Formula, Space group, Functional, Worst-axis resistivity scaling figure of merit ρ0 × λ [×10⁻¹⁶ Ω m²], Charge-current spin polarization Pj [%]
Ba4 Ga1 Si3, No. 25, r2SCAN, 264, -1